DFT results

1. In$_{2}$Ga$_{2}$P$_{3}$Bi (space group Cmm2): LDA bulk modulus 67 GPa
2. Al$_{2}$MgS$_{4}$ (space group Fd-3m): r2SCAN bulk modulus 87 GPa
3. Ni$_{4}$Mo$_{4}$O$_{19}$ (space group P1): r2SCAN+U bulk modulus 51 GPa
4. AlCsSe$_{3}$ (space group Cc): BEEF-vdW bulk modulus 11 GPa